DFT results

derived from r2SCAN and from the RPA on formation and cohesion (on r2SCAN's orbitals) run on ScTi3N4 (space group Cmmm) finished: RPA–DFT formation energy discrepancy = 0.153 eV atom⁻¹